First-principles data

- MnFeGa in I4mm: r²SCAN theoretical density 7.50 g/cm³
- KCuH2 in C2/m: PBEsol min. optical phonon freq. at Γ (imag. as negative) 63.50 cm-1, mean electronic dielectric constant ε_∞ 4.595, static refractive index n(0) averaged over directions 2.143
- CdMnTe2(0001) surface in R3m: r²SCAN (remark: may be polar) E_surf 0.6 J m⁻²
- film of crystalline WN on amorphous Al2O3: r2SCAN with HSE06 band edges (remark: a learned potential made the glass; doubtful) φ_Bp 3.551 eV
- GeNTe in C2/m, (023) surface, ending in half a plane of Te over Ge, Ge, 2 Te and Ge, from the bulk band edges: r2SCAN+rVV10 surface electron affinity 3.9 eV
- IrPSe in Pca2_1: HSE06 calculated direct band gap 2.85 eV, calculated band gap in the presence of spin-orbit coupling 2.04 eV, calculated direct gap E_g,dir with spin-orbit coupling included 2.72 eV
- PdTe(10-10)/CuAl2(110) stack: r2SCAN+rVV10 ideal work of separation 1.68 J m⁻², shortest nearest-neighbour distance across the interface 2.41 angstrom, contact potential difference V_CPD 0.45 eV
- HfRh2Pt8 in C2/m: r²SCAN main component V_zz of the EFG tensor at Hf -2.60 ×10²¹ V/m², absolute value of the nuclear quadrupole coupling constant of hafnium 212 MHz, maximum hafnium nuclear quadrupole resonance (NQR) frequency 45.3 MHz, main component V_zz of the EFG tensor at Rh 1.24 ×10²¹ V/m²
- Sc3Nb2WC6 in C2/m: r²SCAN D(E_F) with spin-orbit interaction 0.20 per eV per atom, cohesive energy including spin-orbit coupling 7.17 eV per atom
- La3Ga2Si4 in C2/m: r²SCAN elastic shear modulus 45.2 GPa, elastic modulus (E) 113 GPa, Poisson's coefficient ν 0.26, theoretical density 5.52 g/cm³, incompressibility K 74.3 GPa, universal elastic anisotropy index 1.1
- FeSi-type chromium monosilicide(100) surface, Cr-terminated, with Si beneath: r²SCAN mean surface excess energy per unit area 1.93 J m⁻², isotropic part of the mean tensile surface stress 0.2 N/m
- AgCuZnSiTe4 in I-4: r²SCAN V/N 28 Å³ per atom
- bismuth titanate niobate (Bi3TiNbO9) in P2_1: r²SCAN energy above the convex hull 0.0 meV per atom, E_coh per atom 5.29 eV per atom, theoretical density 8.11 g/cm³, energy of formation including the spin-orbit interaction -2.080 eV per atom
- metavariscite (AlPO4·2H2O): r²SCAN main component V_zz of the EFG tensor at Al 0.25 ×10²¹ V/m², Al-site field-gradient asymmetry parameter 0.84, absolute value of the nuclear quadrupole coupling constant of aluminum 0.902 MHz, maximum aluminum nuclear quadrupole resonance (NQR) frequency 0.245 MHz, main component V_zz of the EFG tensor at P 0.50 ×10²¹ V/m², P-site field-gradient asymmetry parameter 0.51
- tetragonal calcium titanium trioxide, hole carriers: HSE06 with spin–orbit coupling Seebeck coefficient at 300 K and a carrier concentration of 1e+18 cm⁻³ 731 μV K⁻¹, Seebeck coefficient at 300 K and a carrier concentration of 1e+19 cm⁻³ 532 μV K⁻¹, Seebeck coefficient at 300 K and a carrier concentration of 1e+20 cm⁻³ 335 μV K⁻¹, Seebeck coefficient at 300 K and a carrier concentration of 1e+21 cm⁻³ 148 μV K⁻¹
- NbW3SSe7 in P3m1: GFN1-xTB (tight binding) V/N 18 Å³ per atom